Simulation summary

Q: What does DFT-HSE06 give for a complex of a substitutional C impurity at the Si site and a substitutional C impurity at the Si site in low quartz (SiO2)?
A: The net spin moment (charge +1) is 1 μB.